hybrid DFT (HSE06) run on Sr2Si5N8 (Cc), temperature: 300 finished: c-axis κl at T = 300 K obtained by solving the BTE at the HSE06 level = 10.69 W/(m K)
hybrid DFT (HSE06) run on ErWB4 (Pbam), temperature: 300 finished: c-axis κl at T = 300 K obtained by solving the BTE at the HSE06 level = 46.31 W/(m K)
hybrid DFT (HSE06) run on K2Ba4Sn7Sb2O24 (P-1), temperature: 300 finished: c-axis κl at T = 300 K obtained by solving the BTE at the HSE06 level = 5.10 W/(m K)